TaCu$_{3}$Te$_{3}$S (R3m) by r2SCAN+rVV10 => net moment 0.00 μB/atom
Ag$_{3}$GeTe$_{4}$ (Pm$\bar{3}$m) by r2SCAN+rVV10 => net moment 0.00 μB/atom
Y$_{2}$La$_{3}$ (R$\bar{3}$m) by DFT-r2SCAN => net moment 0.15 μB/atom
Ga$_{5}$MnSc$_{3}$ (Amm2) by DFT-r2SCAN => net moment 0.00 μB/atom
Ni2PaTeO8 (Cmmm) by r2SCAN+U => net moment 0.25 μB/atom
NiAg$_{2}$K$_{3}$F$_{9}$ (P$\bar{3}$m1) by r2SCAN+U => net moment 0.00 μB/atom
AlCr$_{2}$ (P$\bar{3}$m1), ↑↑↓ by DFT-PBEsol => net moment 0.00 μB/atom
Be$_{2}$TiC$_{2}$ (P$\bar{3}$m1) by DFT-r2SCAN => net moment 0.00 μB/atom
rhombohedral LaFeO3 (R-3c) by HSE12s => net moment 1.00 μB/atom; vs experimental value: LaFeO3 (orthorhombic perovskite, Pnma): saturation moment per atom = 0.0088 μB (single crystal, in a saturating field, weak ferromagnetic moment of canted antiferromagnet, bulk)
MgBe2Te3 (Cc) by DFT-r2SCAN => net moment 0.00 μB/atom
CrWHf (Imma) by DFT-r2SCAN => net moment 0.00 μB/atom
Mn3Pt2 (P4/mmm), +2% uniaxial strain along [100], other dimensions held by AM05 (remark: not the ground state; doubtful) => net moment 1.81 μB/atom
C$_{14}$H$_{18}$Cl$_{4}$MoN$_{2}$ (C2/m) by r2SCAN+rVV10 => net moment 0.05 μB/atom
RhCo$_{4}$ (I4/m) by optPBE-vdW => net moment 1.52 μB/atom
PuCa$_{4}$Se$_{5}$ (I4/mmm) by r2SCAN+rVV10 => net moment 0.00 μB/atom
FeV2S4 (C2/m) by rev-vdW-DF2+SOC => net moment 0.08 μB/atom
HgMgSe$_{2}$ (Pmn2$_{1}$) by DFT-HSE06 => net moment 0.00 μB/atom
VTi$_{2}$WO$_{8}$ (P2/m) by DFT (LDA) => net moment 0.17 μB/atom
TiGe2O6 (P42/mnm) by DFT-r2SCAN => net moment 0.00 μB/atom
Ga$_{2}$BeGeN$_{4}$ (I$\bar{4}$) by DFT-r2SCAN => net moment 0.00 μB/atom
Rh$_{5}$CrMg$_{4}$ (P4/mmm) by DFT-r2SCAN => net moment 0.00 μB/atom
Mn3Al2Ge (Cmmm) by HSEsol => net moment 1.59 μB/atom
NbCoO$_{3}$ (R$\bar{3}$) by revPBE0 => net moment 0.00 μB/atom
In$_{3}$Pd$_{12}$Ni (P4/mmm) by DFT-r2SCAN => net moment 0.00 μB/atom
V$_{16}$Mg$_{9}$O$_{25}$ (C2/m) by r2SCAN+U => net moment 0.00 μB/atom
skutterudite Sn3Ir2Se3 (R-3) by DFT-r2SCAN => net moment 0.00 μB/atom
GaPt$_{5}$Si (P4/mmm) by DFT-r2SCAN => net moment 0.00 μB/atom
MnPd5Bi (P4/mmm), spins up-up-down by DFT-PBEsol => net moment 0.20 μB/atom
Mo$_{3}$NbSc$_{17}$O$_{36}$ (P1) by DFT-r2SCAN (remark: the magnetic order is undecided) => net moment 0.04 μB/atom
PdNi$_{8}$ (I4/mmm) by DFT-r2SCAN => net moment 0.71 μB/atom
SnGe (P21/m) by r2SCANh => net moment 0.00 μB/atom
Sn$_{2}$Pd$_{3}$Ge (P2$_{1}$/c) by DFT-r2SCAN => net moment 0.00 μB/atom